compound & symmetry & system & theory & remark & surface electron affinity χ [eV] \\
\hline
Na3HoCl6(10-1) slab & P21/c & top layer Cl, then Cl and Cl, from the bulk band edges & DFT-HSE06 & 4f levels left out & 2.0 \\
Na3BS3 & C2/c & (10-1) surface, ending in Na over S, from the bulk band edges & DFT-r2SCAN & - & 1.9 \\
NaY(PO4)F(001) slab & C2/m & top layer half a layer of Na2O2, then PO, from the bulk band edges & DFT-HSE06 & - & 0.3 \\
fluorite-type RaF2(111) slab & - & 11.0 Å slab & r²SCAN+SOC & - & 1.0 \\
RbW3Cl9(10-10) slab & P-3 & top layer 2 Cl, then Cl, from the bulk band edges & DFT-HSE06 & - & 4.4 \\
Y4Al2O9 & P21/c & (110) surface, ending in O (out of 3 O) over Y, 2 O (out of 3 O) and O, from the bulk band edges & DFT-r2SCAN & - & 1.1 \\
InMnF3 & Ama2 & (100) surface, 4.1 Å film & DFT-HSE06 & not the ground state & 2.3 \\
Hf4ZrS5Se5 & Cm & atomically thin sheet, 1-layer & r²SCAN+rVV10 & doubtful & 5.0 \\